r²SCAN run on Hf6CN [P-31c] finished: volume of the conventional unit cell (16 atoms) = 283.2 Å³
PBE+D3(BJ) run on ReSTe [P6̄m2, no. 187] finished: volume of the conventional unit cell = 120.7 Å³, number of atoms in the cell = 6, volume per atom = 20.11 Å³
r2SCAN+rVV10 run on ZrMoSe₃Te [P3m1, no. 156] finished: volume of the conventional unit cell (Z = 1) = 145.3 Å³
r²SCAN run on AgGaB4S8 [C2] finished: volume of the conventional unit cell (28 atoms) = 454.2 Å³
r²SCAN run on RuTi₂ [I4/mmm, no. 139] finished: volume of the conventional unit cell (Z = 2) = 91.03 Å³, volume per atom = 15.17 Å³
GGA-PBE run on rock salt SnP [Fm3̄m, no. 225] finished: volume of the conventional unit cell = 174.0 Å³, number of atoms in the cell = 8
r²SCAN run on CoIn8 [P4/nbm] finished: volume of the conventional unit cell (18 atoms) = 448.7 Å³
HSE06 run on BaSrPdAg₃Ga₄ [I2₁2₁2₁, no. 24] finished: volume of the conventional unit cell = 908.0 Å³, number of formula units Z = 4, volume per atom = 22.70 Å³
rSCAN run on InGaAlSb₃ [P3m1, no. 156] finished: volume of the conventional unit cell (Z = 2) = 374.1 Å³
MACE-MPA-0 (machine-learned potential) run on Co₂CSe [Pmn2₁, no. 31] finished: volume of the conventional unit cell = 94.95 Å³, number of formula units Z = 2
PW91 run on In4PAs3 [Cm] finished: volume of the conventional unit cell = 464.3 Å³, number of formula units Z = 2
GGA-PBE run on CrFeCo2P2 [P-62m] finished: volume of the conventional unit cell = 197.7 Å³, number of formula units Z = 3, volume per atom = 10.98 Å³
r2SCAN+D4 run on rock salt CdS finished: volume of the conventional unit cell = 160.8 Å³, number of formula units Z = 4
r²SCAN run on LiSr₂MnN₄ [P2₁, no. 4] finished: volume of the conventional unit cell = 226.2 Å³, number of formula units Z = 2
PET-OMat-S+D3(BJ) (machine-learned potential) run on AsSeI [P3m1, no. 156] finished: volume of the conventional unit cell = 84.23 Å³, number of formula units Z = 1, volume per atom = 28.08 Å³
HSE06 run on LiCaGaF₆ [P3̄1c, no. 163] finished: volume of the conventional unit cell (18 atoms) = 221.0 Å³, volume per atom = 12.28 Å³
HSE06 run on t-Na₃SbS₄ finished: volume of the conventional unit cell (Z = 2) = 378.7 Å³
LDA run on YPb₂BiO₆ [C2/m, no. 12] finished: volume of the conventional unit cell (20 atoms) = 293.5 Å³
r²SCAN run on Sr₂MgTeO₆ [C2/m, no. 12] finished: volume of the conventional unit cell (20 atoms) = 247.8 Å³
PET-MAD-S 1.6 (machine-learned potential) run on fcc Ru finished: volume of the conventional unit cell = 54.36 Å³, number of atoms in the cell = 4
r²SCAN run on SnSi₄O₉ [C2, no. 5] finished: volume of the conventional unit cell (Z = 2) = 312.4 Å³, volume per atom = 11.16 Å³
r²SCAN run on LiDyO2 [P21/c] finished: volume of the conventional unit cell = 207.0 Å³, number of atoms in the cell = 16
r2SCAN+rVV10 run on CaB2S4 [I-4] finished: volume of the conventional unit cell (14 atoms) = 246.5 Å³
HSE06 run on Ti₄GaB₂S [P6̄m2, no. 187] finished: volume of the conventional unit cell (Z = 1) = 110.9 Å³